{"formula": "Y₂AgP₂O", "sg": "C2/m, #12", "xc": "HSE06 + SOC", "undoped Seebeck coefficient (third, 300 K) [μV/K]": 724, "undoped Seebeck coefficient (third, 600 K) [μV/K]": 461, "undoped Seebeck coefficient (third, 900 K) [μV/K]": 376}
{"formula": "spinel zinc gallate", "sg": "Fd3̄m, #227", "xc": "HSE06 with independent particles, at long wavelengths", "long-wave birefringence by independent particles on HSE06's bands": 0.000, "long-wave refractive index by independent particles on HSE06's bands": 1.85, "lab value": "refractive index = 1.936 (spinel, single crystal, at 800 nm, ellipsometry)"}
{"formula": "Sr₂OIBr", "sg": "C2/m, #12", "xc": "r2SCAN+rVV10", "electron effective mass [electron masses]": 0.38}
{"formula": "BaAcFeO4", "sg": "I4mm", "xc": "r2SCAN+U", "field gradient Vzz (Ba) [×10²¹ V/m²]": -4.18, "field gradient's asymmetry (Ba)": 0.00, "quadrupole coupling size (Ba) [MHz]": 23.9, "highest NQR line (Ba) [MHz]": 11.9, "field gradient Vzz (Fe) [×10²¹ V/m²]": 3.19, "field gradient's asymmetry (Fe)": 0.01}
{"formula": "Ru2Ni", "sg": "P-3m1", "case": "+2.4% biaxial strain in the (0001) plane", "xc": "PBEsol", "resistivity from phonons at 300 K (in the basal plane) [μΩ cm]": 17.60, "resistivity from phonons at 300 K (along c) [μΩ cm]": 29.13, "electron-phonon coupling constant λ": 0.854, "electrons' mean free path at 300 K [nm]": 2.649}
{"formula": "Pd3Cu", "sg": "P63/mmc", "xc": "LDA (VWN)", "density of states within about 0.2 eV of the Fermi level [states/eV per atom]": 1.113}
{"formula": "Ti2Pd2Cu3", "sg": "C2/m", "xc": "r²SCAN", "plasma frequency [eV]": 3.26, "rms Fermi velocity [×10⁵ m/s]": 3.30, "resistivity times mean free path [×10⁻¹⁶ Ω m²]": 16.4, "lowest plasma frequency [eV]": 1.96, "highest plasma frequency [eV]": 4.08, "resistivity times mean free path along best axis [×10⁻¹⁶ Ω m²]": 10.2}
{"formula": "Nb₁₀Ga₃Sn₃", "sg": "Fmm2, #42", "xc": "r²SCAN", "absorption of a small sphere in water (400 to 700 nm) [μm²/μm³]": 13, "absorption of a small sphere in water (700 to 1350 nm) [μm²/μm³]": 4.6}
{"formula": "InGa₃AsP₃", "sg": "Amm2, #38", "xc": "r²SCAN", "volume [Å³ per atom]": 22.2}
{"formula": "La₂Pt₁₅Au₂", "sg": "R3̄m, #166", "xc": "r²SCAN", "width of hyperbolic range [eV]": 0.00, "mean interband ε2 from 800 to 2500 nm": 55}
{"formula": "Ca₃Pa₂ZrN₆", "sg": "C2/m, #12", "xc": "r²SCAN", "states at Fermi level with spin-orbit coupling [per eV per atom]": 0.49}
{"formula": "CuAu₃Ga₂Al₂Te₈", "sg": "P4̄, #81", "case": "temperature: 600, bands: hse06, carriers: holes, doping: 19", "xc": "derived from AMSET without the carriers' screening of phonons (r2SCAN's bands fitted to HSE06's, with spin-orbit coupling), and from the phonons' Boltzmann equation (r2SCAN)", "peak figure of merit with holes at 600 K for the lattice scaled from 300 K": 2.42}